NaLuS2(0001)/Bi2Se3O10(110) stack, fit 2 / r2SCAN+rVV10 / interfacial work of separation: 0.557 J m⁻² / shortest nearest-neighbour distance across the interface: 2.25 Å / interfacial dipole energy: -1.97 eV
Sn2MgSrCl8 (space group P2/m) / r2SCAN+rVV10 / electron effective mass me* along the b direction: 0.39 m₀ / electron effective mass at 9° from the c axis: 1.0 m₀ / effective electron mass at 9° to the a* axis: 6.8 m₀
RuCoZr2 (space group P4/mmm) / r2SCAN meta-GGA / CIELAB lightness L*: 75 / CIELAB a*: -1 / b* coordinate in CIELAB colour space: -2 / C*: 2
ZrSe2O6 (space group P21/c), at 300 K / r2SCAN meta-GGA / median group speed of heat-conducting phonon modes: 1.8 km s⁻¹
RhMn5 (space group Cmmm) / r2SCAN meta-GGA / product of resistivity and electron mean free path along the least favourable axis: 32.6 ×10⁻¹⁶ Ω m² / spin polarisation of the current: -9 %
Ni2Ta3 (space group I4/mmm) / PET-OMat-S (machine-learned potential) / bulk elastic modulus: 194 GPa
Zn4AgPd3La2 (space group P-4m2) / r2SCAN meta-GGA / electron occupation of the 4d subshell per silver atom: 9.8 / occupied Ag 4d band centre relative to EF: -5.26 eV / electron occupation of the 3d subshell per zinc atom: 10 / occupied Zn 3d band centre relative to EF: -7.41 eV
MgO2 (space group Pa-3), -1.5% biaxial strain in the (001) plane / HSE06 hybrid DFT (remark: without LO-TO splitting) / highest phonon wavenumber at q = 0 (without LO–TO splitting): 993 1/cm
Lu on ZnTe(001) / r2SCAN meta-GGA / interfacial energy σ: -1.73 J m⁻²
CoV (space group Pm-3m) / r2SCAN meta-GGA / average volume per atom: 12 Å³ per atom
AlAu5Mg2 (space group Pbam) / r2SCAN meta-GGA / absorptive part of the interband relative permittivity at 3 eV: 6.2 / absorptive part of the interband relative permittivity at 5 eV: 3.5
PdRh2Mg5 (space group Pbam) / r2SCAN meta-GGA / real dielectric function ε1(633 nm): -0.94 / imaginary part of the dielectric function at 633 nm: 16
AlGaZnTe4 (space group I-4) / r2SCAN+rVV10 and r2SCAN / elastic tensor component C16: 0.4 GPa
VMgSi2O6 (space group C2/c) / r2SCAN+U / elastic tensor component C46: -12.1 GPa
Cr5Si3 (space group I4/mcm), (101) surface, ending in Cr over Si / r2SCAN meta-GGA / work function: 4.4 eV
Ta3Mo3B4 (space group Amm2) / r2SCAN meta-GGA / absorptive part of the interband relative permittivity at 0.5 eV: 61 / absorptive part of the interband relative permittivity at 0.75 eV: 51 / absorptive part of the interband relative permittivity at 1 eV: 40 / absorptive part of the interband relative permittivity at 1.25 eV: 33 / absorptive part of the interband relative permittivity at 1.5 eV: 28 / absorptive part of the interband relative permittivity at 2 eV: 22
HgTa14Te2Se2 (space group P-4m2) / r2SCAN meta-GGA / ρ_calc: 12.51 g/cm^3 / ΔE vs. competing phases: 19 meV per atom / cohesive energy: 6.63 eV/atom / density of states at the Fermi level: 0.62 per eV per atom
CrYTeO6 (space group P-31c) / r2SCAN+U / hull distance: 0.0 meV per atom / ρ_calc: 5.48 g/cm^3 / formation energy with SOC: -2.404 eV/atom
In2O3 (space group R-3) / r2SCAN meta-GGA / In–O nearest-neighbor distance: 2.11 Å
TlOs4Sb12 (space group Im-3), (100) face, slab: large / learned potential, on a structure that it relaxed and DFT didn't / MLIP adsorption energy of OH at the MLIP-relaxed geometry, without DFT relaxation: -0.11 eV / MLIP adsorption energy of OOH at the MLIP-relaxed geometry, without DFT relaxation: 3.50 eV / ΔΔE_ads(OH − OOH) (relaxed and evaluated with the same ML potential, not DFT-relaxed): -3.60 eV
Ga2TeSe4 (space group I4/m), free carriers (electrons) / r2SCAN + spin-orbit coupling / largest ratio of power factor to scattering time at room temperature: 18 ×10¹⁰ W/(m K² s) / largest ratio of power factor to scattering time at 600 K: 49 ×10¹⁰ W/(m K² s) / largest ratio of power factor to scattering time at 900 K: 70 ×10¹⁰ W/(m K² s)
Ti2P2O9 (space group P21/c), -1.6% uniaxial strain along [010] / HSE06 hybrid DFT / distance from titanium to the furthest atom in its first coordination sphere: 1.970 Å
SrLa2Rh2 (space group C2/m) / r2SCAN meta-GGA / theoretical band gap: 0.0 eV
C8H18N2Se4 (space group C2/m), on the lattice of C8H18N2S4 / mBEEF / effective mass of electrons: 1.52 m₀
TiKCsF6 (space group P312), on the lattice of CsKZrF6 / DFT (PBEsol) / theoretical band gap: 5.1 eV
film of Li2CN2(101) on tetragonal BaTiO3(110) / r2SCAN+rVV10 with HSE06 band edges / valence band offset ΔEv (positive if lower in BaTiO3): 0.949 eV / conduction band offset ΔEc (positive if lower in BaTiO3): 2.58 eV
In3AgPt4Ba2 (space group P-4m2) / r2SCAN meta-GGA / mean Bader basin volume V_Bader of Ba: 25.8 Å3 / mean Bader basin volume V_Bader of Pt: 27.4 Å3 / mean Bader basin volume V_Bader of Ag: 20.9 Å3 / mean Bader basin volume V_Bader of In: 19.7 Å3
C18H20MnN4O8 (space group P-1) / r2SCAN+rVV10 / hull distance: 185 meV per atom / cohesive energy: 4.94 eV/atom / ρ_calc: 1.70 g/cm^3
W2Nb3 (space group C2/m), on the lattice of V3W2 / DFT-LDA / theoretical band gap: 0.0 eV
PtLuP (space group P-6m2) / r2SCAN meta-GGA / unscreened plasma frequency: 4.64 eV / rms Fermi velocity ⟨v_F²⟩^(1/2): 6.81 ×10⁵ m/s / product of electrical resistivity ρ and carrier mean free path λ: 16.4 ×10⁻¹⁶ Ω m² / ωp,min: 4.56 eV / maximum plasma frequency: 4.78 eV / resistivity–mean free path product along the best axis: 14.3 ×10⁻¹⁶ Ω m²
Sn2GeTeSe3 (space group P1), P1 order with 46% unlike pairs / r2SCAN meta-GGA / ρ_calc: 5.734 g/cm^3 / mean distance to the closest neighbouring atom: 2.715 Å / unit-cell parameter a: 7.957 Å / length of lattice vector b: 7.995 Å / c lattice constant: 8.089 Å
Bi2SnIn2 (space group P-1) / r2SCAN+rVV10 / E_f: 0.0 eV/atom